Calculated properties

NaCuC2 in P4/mmm / r²SCAN / bulk modulus: 47 GPa